Calculations on cubic Pt(100) deposited on tetragonal SnO(001) with r²SCAN+rVV10 (remark: this method failed a lab check: work of separation) yield a work of separation per unit area of 2.86 J m⁻².

With r²SCAN+rVV10, we obtain for the (10-1) facet of C5H4 (space group P21/m, monoclinic) a surface formation energy of 0.2 J m⁻².

Calculations on AuCrSe4 (space group P2/m) (at 300 K) with DFT-r2SCAN yield a median vg of heat-carrying phonons along the κ_max direction of 1.7 km s⁻¹ and a median heat-carrier lifetime in the most thermally conductive direction of 32 ps.

With DFT-r2SCAN, we obtain for C14 Laves phase Cu3Mg2Si a plasma frequency of 5.4 eV, a ⟨v_F²⟩^(1/2) of 0.87 ×10⁶ m/s, a total DOS at the Fermi level (both spins) of 0.21 per eV per atom, an EPC constant λ of 0.20, a λtr of 0.19 and a phonon energy ħω where cumulative λtr(ω) reaches λtr/2 of 26 meV.

With r²SCAN+rVV10, we obtain for tetragonal Cs2HgO2(110) deposited on hexagonal GaN(11-20) a work of separation per unit area of 0.829 J m⁻², a shortest interatomic distance across the interface of 1.88 Å and an interface dipole barrier of -2.28 eV.

Calculations on VWTaC3 (space group P3m1) with DFT-PBEsol (remark: without LO-TO splitting) yield a highest optical phonon frequency at Γ of 686 cm-1.

With DFT-r2SCAN, we obtain for AlPS2Se2 (space group C2) a minimum optical phonon frequency ω_min at the Γ point (imaginary modes negative) of 65.57 cm-1, a mean κ_lat (T = 300 K) of 5.103 W/mK and an orientation-averaged phonon thermal conductivity at 300 K for isotopically pure material of 5.228 W/mK.

Calculations on K3B6O10Br (space group R3m, rhombohedral) (T = 300 K) with DFT-r2SCAN yield a κL along a of 2.4 W/mK, a phonon thermal conductivity along b of 2.4 W/mK and a κL,c of 2.3 W/mK.